First-principles data

Formula & Space group & Functional & Result \\
\hline
ScRuGe & P-62m & r2SCAN & density 7.51 g/cm³; energy above competing phases -119 meV/atom; cohesive energy 5.58 eV/atom; states at Fermi level 0.28 per eV per atom \\
Sn$_3$CaSr$_5$ & Imm2, No. 44 & r2SCAN & density 3.70 g/cm³; energy above competing phases 39 meV/atom; cohesive energy 3.05 eV/atom \\
InNbOs$_2$ & Fm$\bar{3}$m, No. 225 & r2SCAN & density 15.04 g/cm³; cohesive energy 6.34 eV/atom; states at Fermi level 0.07 per eV per atom \\
Mn$_2$ReLiH$_6$ & Fm$\bar{3}$m, No. 225 & r2SCAN & density 6.44 g/cm³; energy above competing phases 74 meV/atom; cohesive energy 3.05 eV/atom \\
CrTe2 & Fd-3m & r2SCAN & density 6.21 g/cm³; energy above competing phases 39 meV/atom; cohesive energy 3.02 eV/atom; states at Fermi level 0.43 per eV per atom \\
Ti$_2$PbCaO$_6$ & Pc, No. 7 & r²SCAN+rVV10 & density 6.25 g/cm³; cohesive energy 6.25 eV/atom \\
RbNdRu4P4 & C2/m & r2SCAN & density 6.75 g/cm³; energy above competing phases 63 meV/atom; states at Fermi level 0.35 per eV per atom \\
RbBrCl$_4$ & C2/m, No. 12 & r²SCAN+rVV10 & density 2.80 g/cm³; energy above competing phases 26 meV/atom; cohesive energy 2.15 eV/atom \\